* AuRhO2 (R-3m): PET-OMAD-S (machine-learned potential) S at 298.15 K 87.32 J/(mol K)
* TaTe4 (P4/mcc): PBEsol S at 298.15 K 218.95 J/(mol K)
* rhombohedral BaTiO3, at 15 gigapascals: PET-OMAD-S (machine-learned potential) S at 298.15 K 98.45 J/(mol K); vs measured: BaTiO3 (P4mm) at ambient pressure: standard entropy = 107.9 J/(mol K) (298 K)
* AlN (R3m): PBEsol S at 298.15 K 20.22 J/(mol K); vs measured: AlN (P63mc): standard entropy = 20.2 J/(mol K) (single crystal, 298 K)